1. cubic BaPt2 (space group Fd-3m): r²SCAN net moment 0.00 μB/formula unit
2. FePt6Zn5 (space group Immm): r²SCAN net moment 0.00 μB/formula unit
3. tetragonal VOCl (space group I4/m): r²SCAN+U (remark: the magnetic order is undecided) net moment 2.00 μB/formula unit
4. monoclinic Cu2CdSnTe3Se (space group Cm): r²SCAN+rVV10 net moment 0.00 μB/formula unit
5. orthorhombic MgZnTiO4 (space group Imma): r²SCAN net moment 0.00 μB/formula unit
6. orthorhombic Ta3Pd5Te2 (space group Amm2): r²SCAN net moment 0.00 μB/formula unit
7. LiLuSe2 (space group R-3m): r²SCAN net moment 0.00 μB/formula unit
8. C14 Laves phase TaFe2: revTPSS net moment 0.9 μB/formula unit